We ran phonons alone in r²SCAN, at 300 K on the titanium aluminum carbide Ti2AlC (space group P4/nmm) and found that its electron MFP at 300 K (r²SCAN, incl. SOC correction if any) is 6.2 nm and its r2SCAN electron-phonon resistivity at 300 K, SOC-corrected where applicable is 29.61 μΩ·cm.